crystal & symmetry & system & method & remark & result \\
\hline
Mg$_3$Y$_4$Li & #166 & - & r²SCAN, from the Fermi surface & - & mean plasma frequency 3.04 eV \\
Hg$_5$Se$_4$S & #160 & - & r²SCAN with spin–orbit coupling & The undoped crystal's own electrons and holes change the coefficient by 10 μV/K or more up to 10¹⁹ per cm³ at 300 K, up to 10²⁰ at 600 K and up to 10²⁰ at 900 K, and the second set's often at heavier doping and lower temperature too. Those values, of which some even have their sign reversed, hang on the overlap, and on giving electrons and holes the same relaxation time. r2SCAN can close a real gap & undoped conductivity over relaxation time (300 K) 0.86 ×10¹⁸ per Ω m s; undoped conductivity over relaxation time (600 K) 2.3 ×10¹⁸ per Ω m s; undoped conductivity over relaxation time (900 K) 4.0 ×10¹⁸ per Ω m s \\
La2CoRh4P3 & P-4m2 & - & r²SCAN & - & plasma frequency 2.57 eV; rms Fermi velocity 2.72 ×10⁵ m/s; resistivity times mean free path 23.2 ×10⁻¹⁶ Ω m²; lowest plasma frequency 1.46 eV; highest plasma frequency 2.97 eV; resistivity times mean free path along best axis 17.9 ×10⁻¹⁶ Ω m² \\
Ba2NbF8 & Cm & - & r²SCAN & - & electrons per atom (filled shells, Ba 5p) 5.9; band centre from the valence band top (filled shells, Ba 5p) -12.69 eV; electrons per atom (filled shells, Nb 4d) 2.5; band centre from the valence band top (filled shells, Nb 4d) -5.52 eV; electrons per atom (filled shells, F 2p) 5.6; band centre from the valence band top (filled shells, F 2p) -5.87 eV \\
Cu$_6$LuN$_8$ & #225 & - & PBEsol+DMFT & - & largest lasting moment of a d shell in the paramagnet 0.026 μB; largest instantaneous moment of a d shell 0.655 μB; mass enhancement of the quasiparticles 1.013 \\
USc$_2$Ba$_3$O$_9$ & #164 & - & r²SCAN with spin–orbit coupling & - & valence spin splitting 0.00 meV; valence spin splitting coefficient α 0.00 eV Å; conduction spin splitting 0.00 meV; conduction spin splitting coefficient α 0.00 eV Å \\
KW2O5(AsO4) & P212121 & - & r²SCAN & - & distance to the next valence band 0.00 eV \\
GaNi$_2$YSi & #129 & - & r²SCAN & - & width of hyperbolic range 0.00 eV; mean interband ε2 from 800 to 2500 nm 30 \\
C6H6IN & P32 & - & r²SCAN+rVV10 & - & hole mass (along c) 1.4 m_e \\
FeScC & #12 & - & r²SCAN & - & states at the Fermi level 0.40 per eV per atom \\
H$_2$Te$_2$O$_3$F$_4$ & #43 & - & r²SCAN+rVV10 & - & distance to the next valence band 0.00 eV \\
4H-SiC channel with an amorphous La$_{0.7}$Hf$_{0.3}$O$_{1.41}$N$_{0.16}$ dielectric & - & - & r²SCAN with hybrid band edges & a learned potential made the glass & hole barrier 0.864 eV \\
chalcopyrite ZnGeAs$_2$ & - & temperature: 600, bands: hse06, carriers: electrons, doping: 19 & phonons at Γ and the response to a field (r²SCAN) & - & static permittivity, as AMSET was given it 15.1; polar phonon's effective energy 33 meV \\
GaIr$_3$La$_3$ & #63 & - & r²SCAN & - & unscreened plasma energy of free electrons 2.77 eV; least unscreened plasma energy over polarisations 1.77 eV; lowest plasmon 12.25 eV; sunlight absorbed by an opaque piece 43 %; daylight through a 10 nm film 26 %; width of hyperbolic range 0.00 eV \\
Sn$_2$Mn & #140 & iridium-on-tin substitution, substitution level 1/16 & PBEsol & - & density of states within about 0.4 eV of the Fermi level 0.671 states/eV per atom; spin polarisation near the Fermi level -24.79 %; net spin moment of the cell 17.8 μB; largest spin moment on one atom 2.387 μB \\
C$_{13}$H$_{13}$F$_3$O$_3$S & #9 & - & r²SCAN+rVV10 & - & volume 10.0 Å³ per atom \\
LiScGe2O6 & P21/c & - & r²SCAN & - & field gradient Vzz (Li) -0.112 ×10²¹ V/m²; field gradient's asymmetry (Li) 0.69; quadrupole coupling size (Li) 0.108 MHz; highest NQR line (Li) 0.058 MHz; field gradient Vzz (Sc) 1.55 ×10²¹ V/m²; field gradient's asymmetry (Sc) 0.41 \\
AlYSr$_2$Te$_5$ & #36 & - & r²SCAN+rVV10 and r²SCAN & - & largest shear thickness coupling k2 0.8 %; largest clamped film e31f 0.27 C/m²; largest harvesting figure 0.55 GPa \\
LuNbS4 & C2/c & - & r²SCAN & - & mean electron effective mass 0.40 electron masses \\
Be$_2$TeS & #10 & - & mBEEF & - & computed band gap 2.40 eV \\
EuAl$_3$B$_4$O$_{12}$ & #5 & - & r²SCAN & - & energy above hull 0.0 meV/atom; cohesive energy 6.58 eV/atom; density 4.27 g/cm³ \\
ZnCu$_2$SiTeS$_3$ & #8 & aluminum-on-zinc substitution & HSE06 & further charges may be stable & transition level above valence band (+1/-1) 1.52 eV; transition level below conduction band (+1/-1) 0.33 eV \\
FeSr$_2$Ge$_2$O$_7$ & #18 & - & r²SCAN+U & - & electron density of states mass 0.44 m_e; effective density of conduction states at 300 K 7.3e+18 per cm³; distance to the next conduction band of its spin 1.65 eV; hole density of states mass 19 m_e; effective density of valence states at 300 K 2e+21 per cm³; distance to the next valence band of its spin 1.75 eV \\
Ni$_2$TiB$_4$ & #71 & - & r²SCAN & - & mean Bader charge (Ti) 1.54 e; mean Bader charge (Ni) 0.23 e; mean Bader charge (B) -0.50 e \\
Mg2SiSe4 & Pnma & Si on Se's site, site 8d at 0.17 0.52 0.25 & HSE06 & further charges may be stable & transition level above valence band (0/-1) 2.01 eV; transition level below conduction band (0/-1) 1.06 eV; transition level above valence band (-1/-2) 2.55 eV; transition level below conduction band (-1/-2) 0.52 eV \\
BaHgSe$_2$O$_8$ & #148 & - & r²SCAN shifted to the HSE06 gap & - & refractive index at 589 nm (across c) 1.88; refractive index at 589 nm (along c) 1.85 \\
Ga$_4$P$_2$AsSb & #156 & +1% uniaxial deformation along [1$\bar{1}$00] & r²SCAN & - & energy relative to the unstrained cell 0.686 meV/atom; uniaxial stress, positive in tension 1.087 GPa \\
CuVGe$_2$ & #129 & - & r²SCAN & - & colour CIELAB (L*) 79; colour CIELAB (a*) -2; colour CIELAB (b*) 5; colour CIELAB (C*) 5 \\
(11$\bar{2}$0) Ni$_5$Lu surface & #191 & - & r²SCAN & - & work function 4.23 eV \\
SrCd2Sb2 & P-3m1 & on the r2SCAN+rVV10 structure & LC-ωPBE & - & computed band gap 4.53 eV \\
GaY$_2$Lu$_3$N$_6$ & #187 & - & MACE-MPA-0 (machine-learned potential) & - & lowest optical phonon at the zone centre (negative if imaginary) 70.63 cm⁻¹ \\
Pd$_{12}$MnV$_3$ & #123 & - & r²SCAN & - & elastic constant (C11) 237 GPa; elastic constant (C12) 151 GPa; elastic constant (C13) 144 GPa; elastic constant (C33) 232 GPa; elastic constant (C44) 101 GPa; elastic constant (C66) 107 GPa \\